Simulation summary

* wolframite-type MnMoO4 (space group P2/c): r²SCAN+DMFT at 600 K proportion of states on the magnetic ions at the poorer edge of the DMFT band gap, defined as 0 if the gap is absent or set by a broad band 1 %